DFT results

When the 57Fe Mössbauer spectrum of C28H16Cu2FeN12 [P-1, No. 2] is calculated with r²SCAN+rVV10, the δIS (Fe, rel. to α-Fe) is 0.26 mm/s, the Fe quadrupole splitting is 0.57 mm/s, the Vzz(Fe) is 3.06 ×10²¹ V/m² and the Fe quadrupolar asymmetry parameter ηQ is 0.87.